First-principles data

trigonal AlGa₃O₄F₄ (P3m1) by r2SCAN+D3(BJ) => conventional cell volume (12 atoms) 134.8 Å³, volume per atom 11.23 Å³
rhombohedral Co₂CuSn₄ (R3̄m) by r2SCAN => volume of the conventional unit cell (hexagonal axes, Z = 3) 385.9 Å³, volume per atom 18.38 Å³